With r²SCAN+SOC, we obtain for neutral Pd_{Cu} in Pd5CuAs in P4/mmm (28-atom cell) a DOS within ~0.4 eV of EF of 0.571 states/eV per atom.
Calculations on BaHgAsH in P4/nmm with DFT (PBEsol) yield a softest optical mode frequency at q = 0 (negative if unstable) of 41.49 cm⁻¹.
Calculations on orthorhombic germanium selenide (100) grown on tetragonal lanthanum oxytelluride (101) with r²SCAN+rVV10 with HSE06 band edges yield a valence band discontinuity ΔEv (positive if higher in GeSe) of -0.949 eV and a conduction band discontinuity ΔEc (positive if higher in GeSe) of -2.23 eV.
Calculations on BaNd2O4 in Pnma with DFT (r2SCAN) yield a closest Nd–O contact distance of 2.33 Å and a closest Ba–O contact distance of 2.77 Å.